* antiperovskite Sr$_{3}$GeO (Pnma, no. 62), carriers: both: HSE06 with spin-orbit coupling where it matters, averaged at 300 K ⟨m$_{h}$*⟩ (HSE06) 0.30 m_0
* ZnBeS$_{2}$ (Pmn2$_{1}$, no. 31): HSE06 with spin-orbit coupling where it matters, averaged at 300 K, over all directions ⟨m$_{h}$*⟩ (HSE06) 0.72 m_0
* AgAl$_{3}$As$_{2}$Te$_{2}$ (P-4m2, no. 115): HSE06 with spin-orbit coupling where it matters, averaged at 300 K, over all directions ⟨m$_{h}$*⟩ (HSE06) 0.65 m_0